Simulation summary

We ran DFT-PBEsol on ZnNa$_{4}$As$_{2}$ in R-3m (-1.6% equibiaxial strain in (0001)) and found that its lowest ω$_{opt}$(Γ) (< 0 if imaginary) is 37.75 cm^-1.
When Ta$_{2}$O$_{5}$ in Cmmm (under +1.2% shear between [100] and [010]) is calculated with DFT (r2SCAN), the lowest ω$_{opt}$(Γ) (< 0 if imaginary) is -32.10 cm^-1.
When C$_{3}$Si$_{5}$ in R3m is calculated with MACE-MPA-0 (machine-learned potential), the lowest ω$_{opt}$(Γ) (< 0 if imaginary) is 113.6 cm^-1.
We ran DFT (r2SCAN) on NbTaSi$_{3}$As in Cm and found that its lowest ω$_{opt}$(Γ) (< 0 if imaginary) is 96.04 cm^-1.
We ran r2SCAN+D3(BJ) on Sn$_{2}$HfSe$_{6}$ in R-3 (+3.6% [11-20] uniaxial strain) and found that its lowest ω$_{opt}$(Γ) (< 0 if imaginary) is 26.47 cm^-1.
When MgZn3S2Se2 in R3m (-1% uniaxial strain along [0001]) is calculated with DFT-PBEsol, the lowest ω$_{opt}$(Γ) (< 0 if imaginary) is 43.09 cm^-1, the direction-averaged optical dielectric constant is 6.099, the direction-averaged n(0) is 2.470 and the birefringence Δn (n$_{e}$ − n$_{o}$) is -0.028.
We ran DFT (r2SCAN) on delta-Ni$_{2}$Al$_{3}$ (uniaxially strained by -3% along [11-20], zero transverse strain) and found that its lowest ω$_{opt}$(Γ) (< 0 if imaginary) is 215.4 cm^-1.
We ran r2SCAN+D3(BJ) on PtTe in R-3m (+1.2% [1-100] uniaxial strain) and found that its lowest ω$_{opt}$(Γ) (< 0 if imaginary) is 87.50 cm^-1.
We ran DFT (LDA) on Pt$_{3}$CoSi$_{8}$ in Pm-3m and found that its lowest ω$_{opt}$(Γ) (< 0 if imaginary) is 99.64 cm^-1.
When Sc$_{2}$Sr$_{2}$Si$_{2}$PN$_{5}$ in P1 is calculated with DFT (r2SCAN), the lowest ω$_{opt}$(Γ) (< 0 if imaginary) is 90.24 cm^-1, the direction-averaged optical dielectric constant is 6.119 and the direction-averaged n(0) is 2.474.
We ran EAM (force field) on AgNi5 in Pmmm and found that its lowest ω$_{opt}$(Γ) (< 0 if imaginary) is 78.69 cm^-1.
When AlNi$_{2}$AgO$_{4}$ in I-42m (-1.2% equibiaxial strain in (110)) is calculated with SevenNet-l3i5 (machine-learned potential), the lowest ω$_{opt}$(Γ) (< 0 if imaginary) is 49.42 cm^-1.
We ran HSE06+D3 on H$_{4}$SnNCl$_{3}$ in R3 (pressure: 4.5 GPa) and found that its lowest ω$_{opt}$(Γ) (< 0 if imaginary) is 45.64 cm^-1.
We ran r2SCAN+D3(BJ) on AlHgSCl in P3m1 and found that its lowest ω$_{opt}$(Γ) (< 0 if imaginary) is 23.77 cm^-1.
We ran PET-OMAD-S (machine-learned potential) on SnSrTeO$_{6}$ in P312 and found that its lowest ω$_{opt}$(Γ) (< 0 if imaginary) is 122.5 cm^-1, its isotropic average of the lattice thermal conductivity tensor at 300 K is 6.251 W/mK, its κ$_{lat}$ ⊥ c at 300 K is 7.631 W/mK, its lattice thermal conductivity κ$_{L}$ along c at 300 K is 3.491 W/mK and its direction-averaged lattice contribution to the thermal conductivity at 300 K with every element isotopically pure is 6.341 W/mK.
We ran DFT-PBEsol on AuCd-type PtNb (uniaxially strained by +1.6% along [001], zero transverse strain) and found that its lowest ω$_{opt}$(Γ) (< 0 if imaginary) is 90.81 cm^-1.
We ran hybrid DFT (HSE06) on MgPtSn in F-43m and found that its lowest ω$_{opt}$(Γ) (< 0 if imaginary) is 142.4 cm^-1.
We ran MACE-MPA-0 (machine-learned potential) on D019 MoCo3 in P63/mmc and found that its lowest ω$_{opt}$(Γ) (< 0 if imaginary) is 131.2 cm^-1.
When AlSc$_{3}$Si$_{2}$ in Immm (under +1.12% shear between [100] and [010]) is calculated with hybrid DFT (HSE06), the lowest ω$_{opt}$(Γ) (< 0 if imaginary) is 156.8 cm^-1.
When Al$_{2}$GaAs$_{3}$ in C222 is calculated with DFT (r2SCAN), the lowest ω$_{opt}$(Γ) (< 0 if imaginary) is 85.66 cm^-1, the isotropic average of the lattice thermal conductivity tensor at 300 K is 38.06 W/mK and the direction-averaged lattice contribution to the thermal conductivity at 300 K with every element isotopically pure is 38.59 W/mK.
When HgZn$_{5}$S$_{2}$Te$_{4}$ in P3m1 is calculated with PET-OMat-S (machine-learned potential), the lowest ω$_{opt}$(Γ) (< 0 if imaginary) is 18.93 cm^-1.
When Al$_{2}$La$_{6}$O in Fm-3m is calculated with DFT (r2SCAN), the lowest ω$_{opt}$(Γ) (< 0 if imaginary) is 17.48 cm^-1.
We ran PET-MAD-S 1.6 (machine-learned potential) on HfZrNi4B4 in Cmmm (+2.4% shear strain between [001] and [010]) and found that its lowest ω$_{opt}$(Γ) (< 0 if imaginary) is 135.8 cm^-1.
When Ag$_{8}$Cr in I4/mmm is calculated with DFT-PBEsol, the lowest ω$_{opt}$(Γ) (< 0 if imaginary) is 94.86 cm^-1.
We ran vdW-DF2 on FrKCl2 in R-3m and found that its lowest ω$_{opt}$(Γ) (< 0 if imaginary) is 62.94 cm^-1.
We ran MACE-MPA-0 (machine-learned potential) on Sc4Au3In in R-3m (at 3 GPa) and found that its lowest ω$_{opt}$(Γ) (< 0 if imaginary) is 24.27 cm^-1.
When NiCo$_{3}$ in Pm-3m (pressure: 4.5 GPa) is calculated with DFT (LDA), the lowest ω$_{opt}$(Γ) (< 0 if imaginary) is 201.7 cm^-1.
We ran DFT-PBEsol on ordered Mg$_{0.4}$Hg$_{0.2}$Zn$_{0.4}$S in I-4m2 (pressure: 1.5 GPa) and found that its lowest ω$_{opt}$(Γ) (< 0 if imaginary) is 31.90 cm^-1, its direction-averaged optical dielectric constant is 5.777, its direction-averaged n(0) is 2.404 and its birefringence Δn (n$_{e}$ − n$_{o}$) is -0.074.
We ran DFT-PBEsol on Mg2HfO4 in Fd-3m (at 8 GPa) and found that its lowest ω$_{opt}$(Γ) (< 0 if imaginary) is 127.4 cm^-1, its isotropic average of the lattice thermal conductivity tensor at 300 K is 21.05 W/mK and its direction-averaged lattice contribution to the thermal conductivity at 300 K with every element isotopically pure is 21.45 W/mK.
When PbTi$_{5}$ in Cmmm is calculated with MACE-MPA-0 (machine-learned potential), the lowest ω$_{opt}$(Γ) (< 0 if imaginary) is 94.99 cm^-1.
When Al$_{2}$GeS in I-42d is calculated with DFT-PBEsol, the lowest ω$_{opt}$(Γ) (< 0 if imaginary) is 87.60 cm^-1, the direction-averaged optical dielectric constant is 10.65 and the direction-averaged n(0) is 3.264.
When Sn5Se7 in C2/m is calculated with DFT-PBEsol, the lowest ω$_{opt}$(Γ) (< 0 if imaginary) is 23.39 cm^-1.